Computed values

Ag3LiC2O6 in P1 by DFT (PBEsol) → unit-cell volume (12 atoms) 143.0 Å³
Mn2MgNa2P2F2 in P-3m1 by DFT (r2SCAN) → volume of the unit cell 153.6 Å³, number of atoms in the cell 9
Ag3AsS4 in Pmn21 by r2SCAN+rVV10 → unit cell volume 348.6 Å³, number of atoms in the cell 16, volume per atom 21.79 Å³
Zn6HgMgS4Se4 in Fmm2 by PET-OMat-S (machine-learned potential) → cell volume (64 atoms) 1472 Å³
Ti3Tc2Al in P4/mmm by DFT (r2SCAN) → unit cell volume (6 atoms) 91.56 Å³
Ta7IrSmK7O24 in P1 by r2SCANh → volume of the conventional unit cell 542.4 Å³, number of formula units Z 1
WNbSi2C4 in P3m1 by r2SCAN+SOC → cell volume V (Z = 1) 94.76 Å³
NbFePb2O6 in Fm-3m by PET-OMat-S (machine-learned potential) (remark: not the ground state) → cell volume (40 atoms) 508.6 Å³, volume per atom 12.72 Å³
SnPb4Se4Te in R3m by MACE-MPA-0 (machine-learned potential) → volume of the conventional unit cell (hexagonal axes) 921.2 Å³, number of atoms in the cell 30
SnCd in Pm-3m by DFT (PBEsol) → volume of the unit cell 48.75 Å³, number of atoms in the cell 2, volume per atom 24.37 Å³
VInC2 in P63mc by DFT (PBEsol) → unit cell volume (Z = 2) 108.8 Å³
CoCu2Ni in C2/m by HSE03 (remark: doubtful) → conventional cell volume 94.02 Å³, number of formula units Z 2